Simulation summary

r²SCAN run on Ca3Au2Zn [Pnma, orthorhombic] finished: formation enthalpy = -0.66 eV/atom
r2SCAN+rVV10 run on KTl3Br4 [Cmmm, orthorhombic] finished: formation enthalpy = -1.19 eV/atom